Compound & Symmetry & System & Functional & Result \\
\hline
ordered BaSn$_{0.5}$Ge$_{0.5}$ & Amm2 & (001) in-plane biaxial strain of +1.5% & GGA-PBEsol & minimum optical phonon frequency ω$_{min}$ at the Γ point (imaginary modes negative) 62.64 cm-1 \\
PtRhCu$_{2}$ & Cmmm & - & PET-OMat-S (machine-learned potential) & minimum optical phonon frequency ω$_{min}$ at the Γ point (imaginary modes negative) 14.08 cm-1 \\
TiGaSi & Cmcm & uniaxial [010] strain of +1.6%, laterally clamped & r²SCAN & minimum optical phonon frequency ω$_{min}$ at the Γ point (imaginary modes negative) 103.2 cm-1 \\
InB$_{3}$N$_{4}$ & P$\bar{4}$3m & at 6 GPa & GGA-PBEsol & minimum optical phonon frequency ω$_{min}$ at the Γ point (imaginary modes negative) 273.2 cm-1; direction-averaged lattice contribution to the thermal conductivity at room temperature 21.68 W/m-K; average lattice thermal conductivity of the isotopically pure crystal at room temperature 21.93 W/m-K \\
CrMoIr$_{8}$ & P4/m & - & GGA-PBEsol & minimum optical phonon frequency ω$_{min}$ at the Γ point (imaginary modes negative) 78.47 cm-1 \\
CdSiN$_{2}$ & I$\bar{4}$2d & (001) in-plane biaxial strain of +2.4% & SOGGA & minimum optical phonon frequency ω$_{min}$ at the Γ point (imaginary modes negative) 119.2 cm-1; relative permittivity ε$_{r}$ (electronic contribution, averaged over directions) 5.959; zero-frequency electronic refractive index (directional average) 2.441; birefringence (n$_{e}$ − n$_{o}$) -0.068 \\
Ca2CuO3 & Immm & -1% biaxial strain in the (100) plane & r²SCAN & minimum optical phonon frequency ω$_{min}$ at the Γ point (imaginary modes negative) 169.2 cm-1 \\
ordered Ca$_{4}$Sn$_{0.5}$Ge$_{0.5}$P & I4/mmm & at 3 GPa & r²SCAN & minimum optical phonon frequency ω$_{min}$ at the Γ point (imaginary modes negative) 79.56 cm-1 \\